First-principles data

r2SCAN run on Co4Al3Ge in Pmmm finished: energy above the convex hull = 27 meV per atom, atomization energy per atom = 4.60 eV per atom, density of states at the Fermi energy = 0.26 per eV per atom, band value of the electronic specific heat coefficient = 4.80 mJ/(mol K²), ρ_calc = 7.02 g/cm³
r2SCAN run on Sr₃SbO₆ in R3̄ finished: energy above the convex hull = 84 meV per atom, atomization energy per atom = 4.94 eV per atom, density of states at the Fermi energy = 0.71 per eV per atom, band value of the electronic specific heat coefficient = 16.8 mJ/(mol K²), ρ_calc = 4.81 g/cm³, heat of formation with spin-orbit effects included = -2.439 eV per atom
r2SCAN run on MoPd₇ in I4/mmm finished: energy above the convex hull = 35 meV per atom, atomization energy per atom = 4.35 eV per atom, density of states at the Fermi energy = 0.78 per eV per atom, band value of the electronic specific heat coefficient = 14.72 mJ/(mol K²), ρ_calc = 11.71 g/cm³
r2SCAN run on Mg₂Pd₉Sb in P4/mmm finished: energy above the convex hull = 15 meV per atom, atomization energy per atom = 4.02 eV per atom, density of states at the Fermi energy = 0.82 per eV per atom, band value of the electronic specific heat coefficient = 23.2 mJ/(mol K²), ρ_calc = 10.05 g/cm³, heat of formation with spin-orbit effects included = -0.440 eV per atom
r²SCAN+rVV10 run on BaP5 in P21/m finished: energy above the convex hull = 82 meV per atom, atomization energy per atom = 3.84 eV per atom, density of states at the Fermi energy = 0.33 per eV per atom, band value of the electronic specific heat coefficient = 4.62 mJ/(mol K²), ρ_calc = 3.34 g/cm³
r2SCAN run on Sr₂Ge₃Si in Fmmm finished: energy above the convex hull = 85 meV per atom, atomization energy per atom = 3.77 eV per atom, density of states at the Fermi energy = 0.36 per eV per atom, band value of the electronic specific heat coefficient = 5.04 mJ/(mol K²), ρ_calc = 4.61 g/cm³
r²SCAN+rVV10 run on Sr₂Au₃ZnSb₄ in P4̄m2 finished: energy above the convex hull = 103 meV per atom, atomization energy per atom = 3.36 eV per atom, density of states at the Fermi energy = 0.20 per eV per atom, band value of the electronic specific heat coefficient = 4.6 mJ/(mol K²), ρ_calc = 8.63 g/cm³, heat of formation with spin-orbit effects included = -0.546 eV per atom
r2SCAN run on Sr3Al2Si3 in Cmcm finished: energy above the convex hull = 102 meV per atom, atomization energy per atom = 3.71 eV per atom, density of states at the Fermi energy = 0.42 per eV per atom, band value of the electronic specific heat coefficient = 7.92 mJ/(mol K²), ρ_calc = 3.23 g/cm³
r2SCAN run on LaPdSbH in P3m1 finished: energy above the convex hull = 0.0 meV per atom, atomization energy per atom = 4.22 eV per atom, density of states at the Fermi energy = 0.21 per eV per atom, band value of the electronic specific heat coefficient = 1.96 mJ/(mol K²), ρ_calc = 7.83 g/cm³, heat of formation with spin-orbit effects included = -0.992 eV per atom
r2SCAN run on Sc₄AlN₂S in P6̄m2 finished: energy above the convex hull = 86 meV per atom, atomization energy per atom = 5.70 eV per atom, density of states at the Fermi energy = 0.41 per eV per atom, band value of the electronic specific heat coefficient = 7.68 mJ/(mol K²), ρ_calc = 3.62 g/cm³
r²SCAN+rVV10 run on Y₃SbSe₂ in P3̄m1 finished: energy above the convex hull = 11 meV per atom, atomization energy per atom = 5.37 eV per atom, density of states at the Fermi energy = 0.39 per eV per atom, band value of the electronic specific heat coefficient = 5.46 mJ/(mol K²), ρ_calc = 5.92 g/cm³, heat of formation with spin-orbit effects included = -1.826 eV per atom
r2SCAN run on CuIr₅S₈ in F4̄3m finished: energy above the convex hull = 77 meV per atom, atomization energy per atom = 4.92 eV per atom, density of states at the Fermi energy = 0.40 per eV per atom, band value of the electronic specific heat coefficient = 13.3 mJ/(mol K²), ρ_calc = 8.87 g/cm³, heat of formation with spin-orbit effects included = -0.412 eV per atom
r2SCAN run on Zr₂Zn₃Ga in Fmmm finished: energy above the convex hull = 0.0 meV per atom, atomization energy per atom = 3.57 eV per atom, density of states at the Fermi energy = 0.42 per eV per atom, band value of the electronic specific heat coefficient = 5.94 mJ/(mol K²), ρ_calc = 7.28 g/cm³
r²SCAN+rVV10 run on La₃ZrSb₅ in P6₃/mcm finished: energy above the convex hull = 0.0 meV per atom, atomization energy per atom = 4.88 eV per atom, density of states at the Fermi energy = 0.35 per eV per atom, band value of the electronic specific heat coefficient = 7.38 mJ/(mol K²), ρ_calc = 7.24 g/cm³, heat of formation with spin-orbit effects included = -1.258 eV per atom
r2SCAN run on Mn₂CuGe₂ in Pmma finished: energy above the convex hull = 52 meV per atom, atomization energy per atom = 3.70 eV per atom, density of states at the Fermi energy = 0.36 per eV per atom, band value of the electronic specific heat coefficient = 4.25 mJ/(mol K²), ρ_calc = 7.31 g/cm³
r2SCAN run on Ti₂NiPd₆ in Fmmm finished: energy above the convex hull = 51 meV per atom, atomization energy per atom = 4.83 eV per atom, density of states at the Fermi energy = 0.30 per eV per atom, band value of the electronic specific heat coefficient = 6.39 mJ/(mol K²), ρ_calc = 10.07 g/cm³